HSE06 + SOC run on Ag3 S3 Se1 V1 [R3m, #160], holes finished: highest power factor over relaxation time (with a coefficient of at least 100 microvolt per K, 300 K) = 15 ×10¹⁰ W/(m K² s)
r2SCAN + SOC run on Au2 Ba1 S1 Se3 Sn1 [P1, #1], holes (remark: The undoped crystal's own electrons and holes change the coefficient by 10 μV/K or more up to 10¹⁸ per cm³ at 900 K, and the second set's often at heavier doping and lower temperature too. Those values hang on the gap, and on giving electrons and holes the same relaxation time. r2SCAN usually makes a gap too narrow. HSE06 gives these bands a gap of 1.29 eV) finished: highest power factor over relaxation time (300 K) = 3.9 ×10¹⁰ W/(m K² s), highest power factor over relaxation time (600 K) = 9.9 ×10¹⁰ W/(m K² s), highest power factor over relaxation time (900 K) = 16 ×10¹⁰ W/(m K² s)
HSE06 + SOC run on Al3 Li1 N4 Sr1 [P-1, #2], electrons finished: highest power factor over relaxation time (300 K) = 8.8 ×10¹⁰ W/(m K² s), highest power factor over relaxation time (600 K) = 26 ×10¹⁰ W/(m K² s), highest power factor over relaxation time (900 K) = 41 ×10¹⁰ W/(m K² s)
HSE06 + SOC run on Sr3Ga3Ge2NbO14 [P321], holes finished: highest power factor over relaxation time (300 K) = 13 ×10¹⁰ W/(m K² s), highest power factor over relaxation time (600 K) = 14 ×10¹⁰ W/(m K² s), highest power factor over relaxation time (900 K) = 14 ×10¹⁰ W/(m K² s)
r2SCAN + SOC run on YRhTe [F-43m], holes (remark: The undoped crystal's own electrons and holes change the coefficient by 10 μV/K or more up to 10¹⁹ per cm³ at 900 K, and the second set's often at heavier doping and lower temperature too. Those values hang on the gap, and on giving electrons and holes the same relaxation time. r2SCAN usually makes a gap too narrow. HSE06 gives these bands a gap of 0.79 eV) finished: highest power factor over relaxation time (with a coefficient of at least 100 microvolt per K, 300 K) = 4.8 ×10¹⁰ W/(m K² s), highest power factor over relaxation time (with a coefficient of at least 100 microvolt per K, 600 K) = 19 ×10¹⁰ W/(m K² s), highest power factor over relaxation time (with a coefficient of at least 100 microvolt per K, 900 K) = 41 ×10¹⁰ W/(m K² s)
HSE06 + SOC run on Ba1 O8 Si3 Zn1 [P-1, #2], holes (remark: The holes are so heavy that they may hop rather than move in bands, which the calculation assumes) finished: highest power factor over relaxation time (300 K) = 5.5 ×10¹⁰ W/(m K² s), highest power factor over relaxation time (600 K) = 5.8 ×10¹⁰ W/(m K² s), highest power factor over relaxation time (900 K) = 5.5 ×10¹⁰ W/(m K² s)
HSE06 + SOC run on Se4 Te1 Zn5 [I-4m2, #119], holes finished: highest power factor over relaxation time (300 K) = 14 ×10¹⁰ W/(m K² s), highest power factor over relaxation time (600 K) = 34 ×10¹⁰ W/(m K² s), highest power factor over relaxation time (900 K) = 50 ×10¹⁰ W/(m K² s)
r2SCAN + SOC run on Ge2 Lu2 O7 [C2/m, #12], electrons finished: highest power factor over relaxation time (300 K) = 2.7 ×10¹⁰ W/(m K² s), highest power factor over relaxation time (600 K) = 7.4 ×10¹⁰ W/(m K² s), highest power factor over relaxation time (900 K) = 13 ×10¹⁰ W/(m K² s)
r2SCAN + SOC run on Ba1 P3 [C2/m, #12], holes (remark: The undoped crystal's own electrons and holes change the coefficient by 10 μV/K or more up to 10¹⁸ per cm³ at 600 K and up to 10¹⁹ at 900 K, and the second set's often at heavier doping and lower temperature too. Those values, of which some even have their sign reversed, hang on the gap, and on giving electrons and holes the same relaxation time. r2SCAN usually makes a gap too narrow. HSE06 gives these bands a gap of 1.16 eV) finished: highest power factor over relaxation time (300 K) = 18 ×10¹⁰ W/(m K² s), highest power factor over relaxation time (600 K) = 36 ×10¹⁰ W/(m K² s), highest power factor over relaxation time (900 K) = 43 ×10¹⁰ W/(m K² s)
HSE06 + SOC run on Cu2 Ga1 In1 S4 [I-4, #82], electrons finished: highest power factor over relaxation time (300 K) = 1.7 ×10¹⁰ W/(m K² s), highest power factor over relaxation time (600 K) = 4.5 ×10¹⁰ W/(m K² s), highest power factor over relaxation time (900 K) = 8.0 ×10¹⁰ W/(m K² s)
HSE06 + SOC run on orthorhombic CoSb2, holes finished: highest power factor over relaxation time (300 K) = 0.040 ×10¹⁰ W/(m K² s), highest power factor over relaxation time (600 K) = 0.071 ×10¹⁰ W/(m K² s), highest power factor over relaxation time (900 K) = 0.023 ×10¹⁰ W/(m K² s)
HSE06 + SOC run on Ba1 S3 [P-421m, #113], electrons finished: highest power factor over relaxation time (with a coefficient of at least 100 microvolt per K, 600 K) = 21 ×10¹⁰ W/(m K² s)
HSE06 + SOC run on Rh1 Sb2 [P21/c, #14], electrons finished: highest power factor over relaxation time (300 K) = 24 ×10¹⁰ W/(m K² s), highest power factor over relaxation time (600 K) = 66 ×10¹⁰ W/(m K² s), highest power factor over relaxation time (900 K) = 100 ×10¹⁰ W/(m K² s)
HSE06 + SOC run on Mg2 S1 Se1 [R-3m, #166], holes finished: highest power factor over relaxation time (300 K) = 5.4 ×10¹⁰ W/(m K² s), highest power factor over relaxation time (600 K) = 18 ×10¹⁰ W/(m K² s), highest power factor over relaxation time (900 K) = 37 ×10¹⁰ W/(m K² s)
r2SCAN + SOC run on Ca1 Mg1 Si1 [Pnma, #62], electrons (remark: The undoped crystal's own electrons and holes change the coefficient by 10 μV/K or more up to 10¹⁸ per cm³ at 300 K, up to 10²⁰ at 600 K and up to 10²⁰ at 900 K, and the second set's often at heavier doping and lower temperature too. Those values hang on the gap, and on giving electrons and holes the same relaxation time. r2SCAN usually makes a gap too narrow. HSE06 gives these bands a gap of 0.29 eV) finished: highest power factor over relaxation time (300 K) = 15 ×10¹⁰ W/(m K² s), highest power factor over relaxation time (600 K) = 41 ×10¹⁰ W/(m K² s), highest power factor over relaxation time (900 K) = 69 ×10¹⁰ W/(m K² s)
HSE06 + SOC run on Bi1 Cu1 F2 S1 [Cmcm, #63], holes finished: highest power factor over relaxation time (with a coefficient of at least 100 microvolt per K, 300 K) = 4.5 ×10¹⁰ W/(m K² s)
r2SCAN + SOC run on Ca1 O5 Ti2 [Pmmn, #59], electrons finished: highest power factor over relaxation time (300 K) = 9.8 ×10¹⁰ W/(m K² s), highest power factor over relaxation time (600 K) = 20 ×10¹⁰ W/(m K² s), highest power factor over relaxation time (900 K) = 27 ×10¹⁰ W/(m K² s)
r2SCAN + SOC run on In2 Mg1 Se2 Te2 [C2, #5], electrons finished: highest power factor over relaxation time (with a coefficient of at least 100 microvolt per K, 300 K) = 1.7 ×10¹⁰ W/(m K² s), highest power factor over relaxation time (with a coefficient of at least 100 microvolt per K, 600 K) = 6.1 ×10¹⁰ W/(m K² s), highest power factor over relaxation time (with a coefficient of at least 100 microvolt per K, 900 K) = 25 ×10¹⁰ W/(m K² s)
r2SCAN + SOC run on Na2 O2 [P-62m, #189], holes finished: highest power factor over relaxation time (300 K) = 15 ×10¹⁰ W/(m K² s), highest power factor over relaxation time (600 K) = 30 ×10¹⁰ W/(m K² s), highest power factor over relaxation time (900 K) = 38 ×10¹⁰ W/(m K² s)
r2SCAN + SOC run on Ba1 Na1 O7 Sc1 Si2 [P21/m, #11], electrons finished: highest power factor over relaxation time (with a coefficient of at least 100 microvolt per K, 300 K) = 3.1 ×10¹⁰ W/(m K² s), highest power factor over relaxation time (with a coefficient of at least 100 microvolt per K, 600 K) = 10 ×10¹⁰ W/(m K² s)
HSE06 + SOC run on BaO2 [C2/c], holes finished: highest power factor over relaxation time (300 K) = 30 ×10¹⁰ W/(m K² s), highest power factor over relaxation time (600 K) = 60 ×10¹⁰ W/(m K² s), highest power factor over relaxation time (900 K) = 74 ×10¹⁰ W/(m K² s)
r2SCAN + SOC run on Ba2 S4 Sn1 Sr1 [Imma, #74], electrons finished: highest power factor over relaxation time (300 K) = 8.0 ×10¹⁰ W/(m K² s), highest power factor over relaxation time (600 K) = 26 ×10¹⁰ W/(m K² s), highest power factor over relaxation time (900 K) = 48 ×10¹⁰ W/(m K² s)
r2SCAN + SOC run on C7H6CuIN4 [C2, #5], electrons (remark: The electrons are so heavy that they may hop rather than move in bands, which the calculation assumes) finished: highest power factor over relaxation time (300 K) = 8.3 ×10¹⁰ W/(m K² s), highest power factor over relaxation time (600 K) = 7.3 ×10¹⁰ W/(m K² s), highest power factor over relaxation time (900 K) = 6.1 ×10¹⁰ W/(m K² s)
HSE06 + SOC run on Bi4 O4 Se3 [Amm2, #38], holes finished: highest power factor over relaxation time (300 K) = 8.9 ×10¹⁰ W/(m K² s), highest power factor over relaxation time (600 K) = 17 ×10¹⁰ W/(m K² s), highest power factor over relaxation time (900 K) = 22 ×10¹⁰ W/(m K² s)
HSE06 + SOC run on Al2 O8 Si2 Sr1 [C2/c, #15], electrons finished: highest power factor over relaxation time (300 K) = 2.9 ×10¹⁰ W/(m K² s), highest power factor over relaxation time (600 K) = 7.9 ×10¹⁰ W/(m K² s), highest power factor over relaxation time (900 K) = 15 ×10¹⁰ W/(m K² s)
r2SCAN + SOC run on BaAg2GeSe2S2 [C2], holes (remark: The undoped crystal's own electrons and holes change the coefficient by 10 μV/K or more up to 10¹⁸ per cm³ at 900 K, and the second set's often at heavier doping and lower temperature too. Those values hang on the gap, and on giving electrons and holes the same relaxation time. r2SCAN usually makes a gap too narrow. HSE06 gives these bands a gap of 1.29 eV) finished: highest power factor over relaxation time (300 K) = 2.8 ×10¹⁰ W/(m K² s), highest power factor over relaxation time (600 K) = 7.8 ×10¹⁰ W/(m K² s), highest power factor over relaxation time (900 K) = 14 ×10¹⁰ W/(m K² s)
r2SCAN + SOC run on Be1 K1 O4 P1 [Pna21, #33], electrons finished: highest power factor over relaxation time (300 K) = 3.1 ×10¹⁰ W/(m K² s), highest power factor over relaxation time (600 K) = 8.5 ×10¹⁰ W/(m K² s), highest power factor over relaxation time (900 K) = 16 ×10¹⁰ W/(m K² s)
HSE06 + SOC run on scotlandite (PbSO3), electrons finished: highest power factor over relaxation time (300 K) = 11 ×10¹⁰ W/(m K² s), highest power factor over relaxation time (600 K) = 27 ×10¹⁰ W/(m K² s), highest power factor over relaxation time (900 K) = 37 ×10¹⁰ W/(m K² s)
HSE06 + SOC run on BeCdSn2P4 [I-4], holes finished: highest power factor over relaxation time (with a coefficient of at least 100 microvolt per K, 300 K) = 9.0 ×10¹⁰ W/(m K² s), highest power factor over relaxation time (with a coefficient of at least 100 microvolt per K, 600 K) = 37 ×10¹⁰ W/(m K² s)
r2SCAN + SOC run on Cs1 Na1 S1 [P4/nmm, #129], electrons finished: highest power factor over relaxation time (300 K) = 5.6 ×10¹⁰ W/(m K² s), highest power factor over relaxation time (600 K) = 15 ×10¹⁰ W/(m K² s), highest power factor over relaxation time (900 K) = 25 ×10¹⁰ W/(m K² s)
HSE06 + SOC run on As3 Cd2 Ge2 P1 [C2, #5], electrons finished: highest power factor over relaxation time (with a coefficient of at least 100 microvolt per K, 600 K) = 2.5 ×10¹⁰ W/(m K² s)
r2SCAN + SOC run on Ba1 O6 Ta2 [Pbam, #55], holes finished: highest power factor over relaxation time (300 K) = 14 ×10¹⁰ W/(m K² s), highest power factor over relaxation time (600 K) = 31 ×10¹⁰ W/(m K² s), highest power factor over relaxation time (900 K) = 43 ×10¹⁰ W/(m K² s)